First-principles data

Compound, Symmetry, Functional, Remark, Result
rhombohedral Cu3AsS3, R3c, DFT-r2SCAN, -, "unit-cell volume (hexagonal axes, Z = 6) 758.1 Å³"
rhombohedral Pt3Pb2Te2, R-3m, DFT-r2SCAN, -, "unit-cell volume (hexagonal axes, 21 atoms) 502.5 Å³"
cubic BaBiS3, Pm-3m, MACE-MPA-0 (machine-learned potential), -, unit-cell volume (5 atoms) 147.3 Å³
tetragonal ZnZr2Ti, P4/mmm, DFT-PBEsol, doubtful: it relaxed to a cell whose proportions differ from the given one's by over 8%, unit-cell volume (4 atoms) 75.29 Å³
Ti5Ge2Sb2, Cmce, DFT-r2SCAN, -, unit-cell volume (36 atoms) 648.4 Å³
GeS, P3m1, r²SCAN+rVV10, -, unit-cell volume (2 atoms) 47.12 Å³
rhombohedral CoIrSi4, R-3m, MS0, -, "unit-cell volume (hexagonal axes, Z = 3) 249.4 Å³; volume per atom 13.86 Å³"
BaSrFe4P2As2, Amm2, DFT-PBEsol, -, unit-cell volume 347.3 Å³; number of formula units Z 2
cubic rhenium, Pm-3n, DFT-HSE06, -, unit-cell volume 117.8 Å³; number of atoms in the cell 8
monoclinic CoRuO2(BO3), P21/c, r²SCAN+U, -, unit-cell volume (32 atoms) 309.8 Å³
tetragonal KBaNb2O5F, P4/mmm, DFT-r2SCAN, -, unit-cell volume 137.0 Å³; number of atoms in the cell 10; volume per atom 13.70 Å³
monoclinic GdSn2TaV8O28, Pc, DFT-r2SCAN, -, unit-cell volume 1373 Å³; number of formula units Z 2; volume per atom 17.16 Å³
monoclinic LiAuS2, C2/m, DFT (LDA), -, unit-cell volume (8 atoms) 144.5 Å³
tetragonal Sr2CaSbN, P4/mmm, DFT-r2SCAN, -, unit-cell volume (5 atoms) 131.1 Å³
monoclinic chlorine nitrate, P21/m, r²SCAN+D4, -, unit-cell volume (Z = 2) 167.5 Å³; volume per atom 16.75 Å³
orthorhombic tin selenide, Pnma, DFT (LDA), -, unit-cell volume (8 atoms) 207.3 Å³
bct Si, I4/mmm, DFT-PBE, -, unit-cell volume 172.7 Å³; number of atoms in the cell 8; volume per atom 21.59 Å³
Li3SbS3, R3c, PET-OMAD-S (machine-learned potential), -, unit-cell volume (hexagonal axes) 803.0 Å³; number of formula units Z 6
orthorhombic PtP2H2, Pbca, r²SCAN+rVV10, -, unit-cell volume 267.0 Å³; number of atoms in the cell 20
3R-MoSSe, -, GFN1-xTB (tight binding), doubtful: it relaxed to a cell whose proportions differ from the given one's by over 8%, unit-cell volume (hexagonal axes) 167.7 Å³; number of formula units Z 3
monoclinic aluminum monoselenide, C2/m, r²SCAN+D3(BJ), doubtful, unit-cell volume (8 atoms) 209.6 Å³
Li6As2O6SeS, R3, DFT-r2SCAN, -, "unit-cell volume (hexagonal axes, 48 atoms) 697.6 Å³"
GaAlBAs3, Imm2, HSEsol, -, unit-cell volume (Z = 2) 230.3 Å³
C13H11N3O2, P-1, r²SCAN+rVV10, -, unit-cell volume (58 atoms) 538.2 Å³